Within DFT-r2SCAN, Rh3Ti4V [I4/mmm, #139] is found to have a hyperbolic bandwidth of 0.00 eV and an average interband dielectric loss factor ε″ over the 800–2500 nm band of 57.
PdRuV [Cmc21, #36] was studied in DFT-r2SCAN, where its hyperbolic bandwidth equals 0.00 eV and its average interband dielectric loss factor ε″ over the 800–2500 nm band equals 60.
AuGe2La [Cmcm, #63] was studied in DFT-r2SCAN, where its hyperbolic bandwidth equals 0.00 eV and its average interband dielectric loss factor ε″ over the 800–2500 nm band equals 37.
Within DFT-r2SCAN, AsB2Ca3Pt9 [P-3m1, #164] is found to have a hyperbolic bandwidth of 0.00 eV and an average interband dielectric loss factor ε″ over the 800–2500 nm band of 35.
Br8La6Se [R-3, #148] was studied in r2SCAN+rVV10, where its hyperbolic bandwidth equals 1.05 eV and its average interband dielectric loss factor ε″ over the 800–2500 nm band equals 5.7.
Within DFT-r2SCAN, Mg2MnNi2 [Immm, #71] is found to have a hyperbolic bandwidth of 0.00 eV and an average interband dielectric loss factor ε″ over the 800–2500 nm band of 32.
AgGa3La2Pd4 [P-4m2, #115] was studied in DFT-r2SCAN, where its hyperbolic bandwidth equals 0.00 eV and its average interband dielectric loss factor ε″ over the 800–2500 nm band equals 37.
Within DFT-r2SCAN, CuTa5 [Cmmm, #65] is found to have a hyperbolic bandwidth of 0.00 eV and an average interband dielectric loss factor ε″ over the 800–2500 nm band of 52.
Within DFT-r2SCAN, IrLa3Pt [C2/m, #12] is found to have a hyperbolic bandwidth of 0.00 eV and an average interband dielectric loss factor ε″ over the 800–2500 nm band of 34.
Within DFT-r2SCAN, Al4Pd3SiSr2 [P-4m2, #115] is found to have a hyperbolic bandwidth of 0.00 eV and an average interband dielectric loss factor ε″ over the 800–2500 nm band of 37.
Sc4Pt2Zn3 [P-3m1] was studied in DFT-r2SCAN, where its hyperbolic bandwidth equals 0.00 eV and its average interband dielectric loss factor ε″ over the 800–2500 nm band equals 43.
Within DFT-r2SCAN, GaScSiZn [Pmmm, #47] is found to have a hyperbolic bandwidth of 0.00 eV and an average interband dielectric loss factor ε″ over the 800–2500 nm band of 23.